First-principles data

r2SCAN gives ZrTi2Pd4Sb4 (space group I-42m) a conventional cell volume of 479.4 Å³ and a number of atoms in the cell of 22.
r2SCAN gives Y2Ir2Cd (space group Immm) a conventional cell volume of 213.6 Å³, a number of formula units Z of 2 and a volume per atom of 21.36 Å³.